DFT results

At the r2SCAN+rVV10 level, CsKTl2Te2 (P-3m1) shows an E above hull of 22 meV/atom, a cohesion energy of 2.70 eV per atom, a mass per unit volume of 6.07 g/cm^3 and a formation energy with SOC of -0.769 eV per atom.
At the DFT (r2SCAN) level, Ag5O2(PO4)2 (P-1) shows an E above hull of 42 meV/atom, a cohesion energy of 4.01 eV per atom and a mass per unit volume of 5.51 g/cm^3.